{"formula": "HfNbGe", "sg": "Pnma", "xc": "r²SCAN", "Nb quadrupolar coupling magnitude [MHz]": 19.1, "highest Nb NQR frequency [MHz]": 3.18, "zz component of the Ge electric-field-gradient tensor in its principal axis system [×10²¹ V/m²]": -4.44, "asymmetry parameter η of the Ge EFG tensor": 0.64, "Ge quadrupolar coupling magnitude [MHz]": 21.0, "highest Ge NQR frequency [MHz]": 3.39}
{"formula": "Sr2LaRh4Sb3", "sg": "C222", "case": "ruthenium on the rhodium site (RuRh) (site 1 of 3), 1 in 12", "xc": "PBEsol", "lattice parameter a [Å]": 6.390, "b-axis lattice constant [Å]": 6.413, "c lattice constant [Å]": 11.03, "mean distance between the dopant and its 4 nearest neighbours [Å]": 2.632, "change in average atomic volume [%]": -0.250}
{"formula": "MgZn2Te3", "sg": "P-3m1", "xc": "PBEsol", "second-order elastic constant C33 [GPa]": 88.71, "second-order elastic constant C44 [GPa]": 29.45, "isotropic Poisson ratio (VRH)": 0.317, "polycrystalline longitudinal sound velocity [km s⁻¹]": 3.812, "transverse acoustic velocity v_T in polycrystalline form [km s⁻¹]": 1.972, "Θ_D (elastic) [K]": 228.5}
{"formula": "TiVC2", "sg": "R-3m", "xc": "r²SCAN", "ε_2^inter(3 eV)": 20, "ε_2^inter(5 eV)": 13}
{"formula": "LiHfIrSn", "sg": "F-43m", "xc": "mBEEF", "ΔE_f [eV/atom]": -0.87}
{"formula": "NaLiTi3O7", "sg": "Fmmm", "xc": "r²SCAN", "occupation n_3d per Ti atom": 2.0, "occupied Ti 3d band centre relative to the VBM [eV]": -3.00, "occupation n_2p per O atom": 4.9, "occupied O 2p band centre relative to the VBM [eV]": -2.08}
{"formula": "In3AlAs2Sb2", "sg": "Pmm2", "case": "neutral arsenic vacancy (VAs) (next to 2 Al and 2 In), 32-atom cell", "xc": "r²SCAN", "average outward movement of the atoms coordinating the defect site [Å]": -0.023, "largest displacement of a host atom [Å]": 0.552}
{"formula": "MgMo2O4", "sg": "Fd-3m", "case": "temperature: 300", "xc": "Boltzmann equation in PET-OMat, on a structure that the potential relaxed and DFT didn't", "remark": "without scattering by spins", "κ_ph,b (300 K, MLIP + BTE) [W/(m K)]": 42.86, "lattice thermal conductivity along the c axis at 300 K (BTE, MLIP) [W/(m K)]": 42.86}
{"formula": "Al2Ga2GeAs2Se", "sg": "C2", "xc": "r²SCAN", "ΔE_f [eV/atom]": -0.47}
{"formula": "Rb3HfF7", "sg": "Cm", "xc": "r²SCAN", "occupation n_4p per Rb atom": 6.0, "occupied Rb 4p band centre relative to the VBM [eV]": -6.91, "occupation n_5d per Hf atom": 1.4, "occupied Hf 5d band centre relative to the VBM [eV]": -2.27, "occupation n_2p per F atom": 5.7, "occupied F 2p band centre relative to the VBM [eV]": -1.15}
{"formula": "Ca2NiPt3Ge4", "sg": "P-4m2", "xc": "r²SCAN", "elastic shear modulus [GPa]": 28.8, "E-modulus [GPa]": 79.8, "Poisson's ratio": 0.39, "density [g/cm3]": 9.23, "bulk modulus B [GPa]": 115, "universal anisotropic index": 0.70}
{"formula": "TaW5", "sg": "Cmmm", "xc": "PBEsol", "ΔE_f [eV/atom]": -0.07}
{"formula": "Ca5RhPd4", "sg": "P4/mmm", "xc": "r²SCAN", "ΔE_f [eV/atom]": -0.58}
{"formula": "HgZn2Cl6", "sg": "C2/c", "xc": "r²SCAN+rVV10", "mean atomic volume [Å³/atom]": 24.9}
{"formula": "RbSr2BiO5", "sg": "P21/c", "xc": "HSE06", "theoretical VBM–CBM gap [eV]": 3.04}
{"formula": "D019 TiAl3", "xc": "r²SCAN", "superconducting gap Δ [meV]": 0.11, "London length λ_L [nm]": 52, "superconducting coherence length [nm]": 640, "renormalized Sommerfeld coefficient γ_0(1 + λ_ep) [mJ/(K² mol of formula units)]": 7.3, "DOS at E_F summed over both spin channels [per eV per atom]": 0.54, "free-carrier plasma frequency [eV]": 4.5}